crystal & space group & method & energy separation between the spin-up and spin-down valence band maxima [eV] & separation of the spin-resolved conduction band edges E_c↑ and E_c↓ [eV] & quasiparticle weight at the valence band maximum & renormalisation factor Z at the conduction-band minimum \\
\hline
SrIrF6 & R-3 & GW (G₀W₀@r²SCAN) & 0.33 & 3.07 & 0.78 & 0.76 \\